Computed values

Within DFT (r2SCAN), hexavanadium tridecaoxide (No. 69) is found to have a formation energy from the elements of -2.58 eV/atom. Experimentally, V6O13 (C2/m) has a formation enthalpy of -4455 kJ/mol.
Within r²SCAN+rVV10, MgPSeS2 (No. 12) is found to have a formation energy from the elements of -0.85 eV/atom.
In32GeBi30Te (Pmm2) was studied in r²SCAN+rVV10, where its formation energy from the elements equals -0.02 eV/atom.
Ba3SnTe (barium tin telluride) (No. 62) was studied in DFT (r2SCAN), where its formation energy from the elements equals -1.23 eV/atom.
the Nb-Mo-W compound NbMo5W2 (No. 115) was studied in hybrid DFT (HSE06), where its formation energy from the elements equals 0.09 eV/atom.
Within r²SCAN+rVV10, TlScSn2Br8 (P-1) is found to have a formation energy from the elements of -1.19 eV/atom.
Within r²SCAN+rVV10, HgZr4S8 (mercury zirconium sulfide) (No. 166) is found to have a formation energy from the elements of -1.59 eV/atom.
C12H10ClFN2O2 (No. 2) was studied in r²SCAN+rVV10, where its formation energy from the elements equals -0.27 eV/atom.
thallium(I) telluride (No. 15) was studied in r²SCAN, corrected for spin-orbit coupling, where its formation energy from the elements equals -0.30 eV/atom. In the lab, it shows a formation enthalpy of -19.2 kcal/mol (298 K).
double perovskite MoNiBa2O6 was studied in r²SCAN+U, where its formation energy from the elements equals -2.49 eV/atom.
CaAs2N4 (No. 9) was studied in PET-OMat-S (machine-learned potential), where its formation energy from the elements equals -0.04 eV/atom.
Within DFT (r2SCAN), La2Cu3Ga4Ge (lanthanum copper gallium germanide) (No. 115) is found to have a formation energy from the elements of -0.53 eV/atom.